Within r²SCAN+rVV10, non-crystalline Si0.54H0.46 (1.951 g/cm3) (remark: a learned potential made the glass) is found to have a pressure of 4.9 GPa.

non-crystalline C58B42 (1.859 g/cm3) was studied in r²SCAN+rVV10 (remark: a learned potential made the glass), where its pressure equals -4.8 GPa.